Calculated properties

Q: What does G0W0 from r2SCAN, before the exciton give for Ca<sub>2</sub>O<sub>12</sub>Si<sub>4</sub>Zr [P2<sub>1</sub>/m, monoclinic]?
A: The one-shot GW bandgap before subtracting the exciton binding energy is 8.08 eV.

Task: estimate the G0W0 from r2SCAN, before the exciton result for ClH<sub>2</sub>KS [Pmma, orthorhombic].
Answer: one-shot GW bandgap before subtracting the exciton binding energy 7.53 eV

Q: What does G0W0 from r2SCAN, before the exciton give for potassium bisulfate [P2<sub>1</sub>/c, monoclinic]?
A: The one-shot GW bandgap before subtracting the exciton binding energy is 9.75 eV.